With HSE06, we obtain for F-43m BeSe(110) on I-42d CuGaS2(110) a band offset VBM(BeSe) − VBM(CuGaS2) of -0.43 eV.